According to r2SCAN, Cd1 Cu2 Se2 Si1 Te2 (space group P1) has a unit cell volume (Z = 1) of 201.0 Å³. At the LAK level, Si1 Ta1 (space group Cmmm) shows a unit cell volume (Z = 2) of 63.69 Å³. At the MACE-MPA-0 (machine-learned potential) level, CaGa2TiO6 (space group R3) shows a unit-cell volume (hexagonal axes) of 332.1 Å³ and a number of atoms in the cell of 30. At the LDA level, C1 Ge2 Si1 (space group P6̄m2) shows a cell volume V (4 atoms) of 75.66 Å³. According to PET-MAD-S 1.6+D3(BJ) (machine-learned potential), S4 Se4 Ti1 Zr3 (space group P3m1) has a volume of the unit cell of 277.3 Å³, a number of formula units Z of 1 and a volume per atom of 23.11 Å³. According to r²SCAN+U, Mg6 Mn1 O8 Zn1 (space group P4/mmm) has a conventional cell volume (Z = 1) of 153.9 Å³. According to r2SCAN, NaMgMn2Se4 (space group I-4) has a unit-cell volume of 426.6 Å³ and a number of atoms in the cell of 16. At the HSE06+D3 level, Cl2 O1 Zn2 (space group P3̄m1) shows a cell volume (Z = 1) of 80.87 Å³. At the r2SCAN level, C4 Gd1 La1 (space group Cmmm) shows a unit-cell volume of 190.6 Å³ and a number of formula units Z of 2. According to optB86b-vdW, Sn3 Te4 (space group R3̄m) has a cell volume (hexagonal axes, 21 atoms) of 671.8 Å³. According to PBE, Co4 Mo1 Si4 V3 (space group P4̄3m) has a unit cell volume (12 atoms) of 161.9 Å³ and a volume per atom of 13.49 Å³. At the r2SCAN level, rubidium tetrachloroaurate (space group C2/c) shows a unit cell volume of 715.9 Å³ and a number of formula units Z of 4.